Calculated properties

| formula | space group | theory | result |
|---|---|---|---|
| ordered Hf0.8Ti0.2S0.2Se1.8 | P3m1, No. 156 | rVV10 | unit cell volume 372.4 Å³; number of atoms in the cell 15; volume per atom 24.83 Å³ |
| Hf4SiGe3S4 | I-42m, No. 121 | PBEsol | unit cell volume 400.1 Å³; number of formula units Z 2 |
| InBNP | P-6m2, No. 187 | LDA | unit cell volume (Z = 1) 65.70 Å³ |
| La2MnVS6 | P2_1/c, No. 14 | r2SCAN | unit cell volume 421.0 Å³; number of formula units Z 2; volume per atom 21.05 Å³ |